First-principles data

Within r2SCAN, the (100) surface of spinel ZnFe2O4 in Fd-3m is found to have a WF of 4.80 eV.

Within HSE06 + spin-orbit coupling, n-type carriers in orthorhombic K₂NaInP₂ in Ibam, no. 72 is found to have an absolute Seebeck coefficient S(T = 600 K) at doping level N = 1e+18 cm⁻³ of -376 μV/K, an absolute Seebeck coefficient S(T = 600 K) at doping level N = 1e+19 cm⁻³ of -192 μV/K and an absolute Seebeck coefficient S(T = 600 K) at doping level N = 1e+20 cm⁻³ of -90 μV/K.

Li in an interstitial position in wurtzite silicon carbide was studied in HSE06, where its trap level E_t − E_v (+1/0) equals 3.11 eV and its trap depth E_c − E_t (+1/0) equals 0.05 eV.

Within r2SCAN, tetragonal Ti₆CoZn in I4/mmm, no. 139 is found to have a magnetic moment of 0.00 μB per atom.

hexagonal Sr₅V₃O₁₂F (SVAP) in P6₃/m, no. 176 was studied in HSE06, where its computed minimum vertical gap between the valence and conduction bands equals 5.69 eV and its computed band gap including spin-orbit coupling equals 5.66 eV.

Ce2CoIn8 in P4/mmm was studied in r2SCAN, where its ρ_calc equals 7.87 g/cm³.

tetragonal FeRh₅Cu₂ in I4/mmm, no. 139 was studied in r2SCAN, where its electric field gradient (EFG) V_zz at iron nuclei equals -0.35 ×10²¹ V/m², its EFG asymmetry parameter η at the Fe site equals 0.30, its electric field gradient (EFG) V_zz at copper nuclei equals -0.36 ×10²¹ V/m², its EFG asymmetry parameter η at the Cu site equals 0.01, its abs(C_Q) for Cu equals 1.93 MHz and its highest nuclear quadrupole resonance frequency of copper equals 0.966 MHz.

trigonal Lu₂O₃ (lutetia) in P3̄m1, no. 164 (at 8 GPa) was studied in PBEsol, where its lowest Γ-point phonon frequency excluding acoustic modes (imaginary reported as negative) equals 108.2 cm^-1, its average ε_∞ equals 4.686, its static refractive index n(0) averaged over directions equals 2.165 and its extraordinary minus ordinary refractive index equals -0.030. As measured, Lu2O3 (Ia-3) at ambient pressure has an electronic permittivity of 4 and a refractive index of 1.91 (ceramic).

Within r2SCAN, rhombohedral InSc₇N₈ in R3̄m, no. 166 is found to have a formation energy of -1.92 eV per atom.

Within r2SCAN, GeSiON2 in Cm is found to have a shear modulus μ of 82.9 GPa, a Young's modulus (Y) of 202 GPa, a Poisson's ratio of 0.22, a ρ_calc of 3.78 g/cm³, a bulk modulus under hydrostatic loading of 118 GPa and a universal anisotropy of 0.72.

Within r2SCAN, a neutral Hf vacancy (site 2 of 2) in Hf4ZnGaN2 in P-6m2 (32-atom cell) is found to have a DOS near E_F (about ±0.4 eV) of 0.355 states/eV per atom.

Within LAK, Sr-åkermanite (strontium magnesium disilicate) in P4̄2₁m, no. 113 is found to have a formation energy of -3.25 eV per atom. When it is measured, the formation enthalpy is -921.74 kcal/mol (298 K).

orthorhombic SrCaZnSbAs in Cmc2₁, no. 36 was studied in HSE06, where its computed minimum vertical gap between the valence and conduction bands equals 1.34 eV, its computed band gap including spin-orbit coupling equals 0.83 eV and its computed E_g^dir (with SOC) equals 1.18 eV.

chalcopyrite silver aluminium sulfide (at 300 K) was studied in r2SCAN, where its phononic part of the thermal conductivity for heat flow along the crystallographic a axis equals 1.3 W/(m·K), its lattice thermal conductivity κ_l in the b direction equals 1.3 W/(m·K) and its κ_ph ∥ c equals 1.1 W/(m·K).

A (010) slab of monoclinic W₂CoNi in C2/m, no. 12 (5.5 Å film) was studied in HSE06 (remark: doubtful: it includes the strain energy of another functional's geometry), where its surface energy per unit area equals 1.96 J/m2.

Within HSE06, a (133) slab of triclinic Ca₄ZrN₄ in P1̄, no. 2 (Ca₄ZrN₄-terminated, with Ca₄ZrN₄ beneath, from the bulk band edges) is found to have a surface electron affinity (EA) of 0.88 eV.

Within r²SCAN+rVV10, monoclinic NiPt₅Te₁₂ in C2/m, no. 12 is found to have a formation energy of -0.38 eV per atom.

cubic Ba₂SbO₆ in Fm3̄m, no. 225 was studied in LDA (remark: doubtful: a missing or small moment may come from starting with too little spin, or none), where its DOS near E_F (about ±0.2 eV) equals 1.417 states/eV per atom.

Y3PdAl3Si2 in P-62m was studied in r2SCAN, where its maximum phonon energy equals 40 meV.

monoclinic Mg₅Ir in C2/m, no. 12 was studied in r2SCAN, where its plasma frequency equals 4.80 eV, its √⟨v_F²⟩ equals 7.58 ×10⁵ m/s, its ρ·λ equals 17.2 ×10⁻¹⁶ Ω m², its lowest Drude plasma frequency equals 4.03 eV, its highest plasma frequency ω_p in any direction equals 5.51 eV and its ρλ along the most favorable axis equals 13.4 ×10⁻¹⁶ Ω m².

Rb2Tl2GeO4 in P21/m was studied in r²SCAN+rVV10 shifted to the HSE06 gap, where its static index of refraction (electronic only) equals 2.16, its electronic dielectric constant equals 4.67, its refractive index at 589 nm equals 2.35, its birefringence Δn at long wavelengths equals 0.103, its Δn(589 nm) equals 0.170 and its absorption threshold for vertical transitions at α = 1 μm⁻¹ equals 2.74 eV.

A (001) slab of monoclinic La₅Ir₂O₁₂ in C2/m, no. 12 (terminated by half a layer of Ir, with 2 O beneath, from the bulk band edges) was studied in r2SCAN, where its surface electron affinity (EA) equals 4.99 eV.

Within r2SCAN, tetragonal Ca₃MgO₄ in P4/mmm, no. 123 is found to have a bulk modulus divided by modulus of rigidity of 1.41, a longitudinal acoustic velocity of 8.40 km s⁻¹, a speed of sound (transverse waves) of 5.07 km s⁻¹, a mean sound speed of 5.60 km s⁻¹, a Debye temperature T_D of 713 K and a κ_ph,min of 1.9 W/(m·K).

amorphous Te-Ge-Ga (29 at.% Ge and 14 at.% Ga, balance Te) was studied in a learned potential, where its volumetric mass density equals 5.292 g/cm³, its atom density equals 30.777 atoms/nm³ and its mean coordination number (MCN) equals 3.038.